Calculated properties

Zn4SeS3 (P-43m); DFT (LDA); cell volume (8 atoms) 155.6 Å³